First-principles data

Formula  Space group  Case  Theory  Remark  Result
crystalline Zr3TaN4 on amorphous HfO2 with 4.5 O/nm² between them  -  -  r²SCAN with HSE06 band edges  a learned potential made the glass; doubtful  p-type SBH 3.563 eV
Cu2TiCl6  R3  keeping the Cu2SnCl6 lattice  r²SCAN+rVV10  -  calculated band gap 0.99 eV